DFT results

Li at an interstitial site in tetragonal Fe3AlSi2 (P4/mmm, tetragonal) was studied in r2SCAN, where its binding energy of one added Li atom equals -3.94 eV, its voltage for one added Li atom equals -3.94 V, its volume that one added Li atom takes up equals 22.6 Å³ and its change of the cell's net moment with one Li atom added equals 5.45 μB.